| formula | symmetry | system | functional | remark | result |
|---|---|---|---|---|---|
| Cd3HgTe4 | P-43m | V(Hg), growth conditions most conducive to defect formation | r2SCAN+rVV10 with HSE06 band edges | further charges may be stable | defect formation energy ΔH_D,q (q = +3, E_F = E_V) 2.05 eV; defect formation energy ΔH_D,q (q = +2, E_F = E_V) 1.89 eV; defect formation energy ΔH_D,q (q = 0, E_F = E_V) 1.98 eV; defect formation energy ΔH_D,q (q = -1, E_F = E_V) 2.01 eV; defect formation energy ΔH_D,q (q = -2, E_F = E_V) 2.35 eV |
| Ge4Se3S | P-1 | interstitial H, in the growth that favours it most | r2SCAN+rVV10 with HSE06 band edges | - | defect formation energy ΔH_D,q (q = -1, E_F = E_V) 2.36 eV |
| AlCdSbS | R3m | N(S), growth conditions most conducive to defect formation | r2SCAN+rVV10 with HSE06 band edges | - | defect formation energy ΔH_D,q (q = 0, E_F = E_V) 3.55 eV; defect formation energy ΔH_D,q (q = -1, E_F = E_V) 3.60 eV |
| beta-PtO2 | - | Pt(i), in equilibrium with the host's decomposition products | r2SCAN with HSE06 band edges | further charges may be stable | defect formation energy ΔH_D,q (q = +4, E_F = E_V) 3.79 eV; defect formation energy ΔH_D,q (q = +3, E_F = E_V) 3.40 eV; defect formation energy ΔH_D,q (q = +2, E_F = E_V) 2.96 eV |